We ran r²SCAN+rVV10 with HSE06 band edges on Fd-3m Si(111) on Pnnm OsSb2(010) and found that its valence offset (film less substrate) is 0.16 eV and its conduction offset (film less substrate) is 0.39 eV.

When ZnTe(110) (F-43m) grown on CuInSe2(110) (I-42d) is calculated with r²SCAN+rVV10 with dielectric-dependent hybrid r²SCAN band edges, the valence offset (film less substrate) is -0.07 eV.

We ran r²SCAN+rVV10 with HSE06 band edges on F-43m ZnSe(110) on Pnma La2TiO5(001) and found that its valence offset (film less substrate) is 1.85 eV and its conduction offset (film less substrate) is -0.908 eV.

We ran r²SCAN+rVV10 with HSE06 band edges on La2O2Se(01-11) (P-3m1) grown on LiF(100) (Fm-3m) and found that its valence offset (film less substrate) is 4.58 eV and its conduction offset (film less substrate) is -4.01 eV.

We ran r²SCAN+rVV10 with HSE06 band edges on P-3m1 SnS2(0001) on P-421m BaSe3(100) and found that its valence offset (film less substrate) is -1.19 eV and its conduction offset (film less substrate) is -0.767 eV.

When YVO4(100) (I4_1/amd) grown on HgCdO2(100) (C2/m) is calculated with r²SCAN+rVV10 with HSE06 band edges, the valence offset (film less substrate) is -1.24 eV and the conduction offset (film less substrate) is 1.37 eV.

When La2Hf2O7(110) (Fd-3m) grown on Rh2O3(010) (Pbcn) is calculated with r²SCAN+rVV10 with HSE06 band edges, the valence offset (film less substrate) is -0.31 eV and the conduction offset (film less substrate) is 3.03 eV.

When RbHoSe2(0001) (R-3m) grown on ZrO2(101) (P4_2/nmc) is calculated with r²SCAN+rVV10 with HSE06 band edges (remark: 4f levels left out), the valence offset (film less substrate) is 5.31 eV and the conduction offset (film less substrate) is 2.18 eV.

We ran r²SCAN+rVV10 with HSE06 band edges on NiF2(110) (P4_2/mnm) grown on CdZnTe2(100) (P-4m2) [zincblende (110)], fit 4 and found that its valence offset (film less substrate) is -3.03 eV and its conduction offset (film less substrate) is 1.43 eV.

When LaCuOS(001) (P4/nmm) grown on Si(100) (Fd-3m), fit 2 is calculated with r²SCAN+rVV10 with HSE06 band edges, the valence offset (film less substrate) is -0.276 eV and the conduction offset (film less substrate) is 1.46 eV.

We ran r²SCAN+rVV10 with HSE06 band edges on CuBSe2(101) (I-42d) grown on BaTiO3(110) (P4mm) and found that its valence offset (film less substrate) is 2.95 eV and its conduction offset (film less substrate) is 2.01 eV.

When SrY2O4(001) (Pnma) grown on AlInP2(100) (P-4m2) [zincblende (110)] is calculated with r²SCAN+rVV10 with HSE06 band edges, the valence offset (film less substrate) is -2.04 eV and the conduction offset (film less substrate) is 1.07 eV.

When GeTe(110) (Fm-3m) grown on Sr3P2O8(01-12) (R-3m) is calculated with r²SCAN+rVV10 with HSE06 band edges, the valence offset (film less substrate) is 3.80 eV and the conduction offset (film less substrate) is -3.46 eV.

We ran r²SCAN+rVV10 with HSE06 band edges on MgGeP2(001) (I-42d) grown on SrO2(001) (I4/mmm) and found that its valence offset (film less substrate) is 2.10 eV and its conduction offset (film less substrate) is -0.52 eV.

We ran r²SCAN+rVV10 with HSE06 band edges on SrF2(111) (Fm-3m) grown on SrO2(001) (I4/mmm) and found that its valence offset (film less substrate) is -3.38 eV and its conduction offset (film less substrate) is 0.986 eV.

We ran r²SCAN+rVV10 with HSE06 band edges on LaN(100) (Fm-3m) grown on BiAlO3(11-20) (R3c) and found that its valence offset (film less substrate) is 2.21 eV and its conduction offset (film less substrate) is -0.824 eV.